Computed values

amorphous Hf82Si13Zr5 oxynitride with 44% N; r2SCAN with HSE06's shift (remark: a learned potential made the glass); computed E_Tauc 3.318 eV; refractive index at 633 nm 2.382
amorphous In14Ge11Te75; r2SCAN with HSE06's shift (remark: a learned potential made the glass; this method failed a lab check: Tauc gap, between like materials); computed E_Tauc 0.643 eV